CO5Pm2 (Cmcm, no. 63) was studied in r2SCAN meta-GGA, where its mean electron effective mass equals 1.00 m_e.

Within r2SCAN meta-GGA, NaUVO6 (P21/c) is found to have a mean electron effective mass of 7.00 m_e.